Simulation summary

With r²SCAN, we obtain for rhombohedral MgZnSeS (R3m, no. 160) (at 300 K) a frequency below which heat is carried (50%) of 54 cm-1 and a frequency below which heat is carried (90%) of 136 cm-1.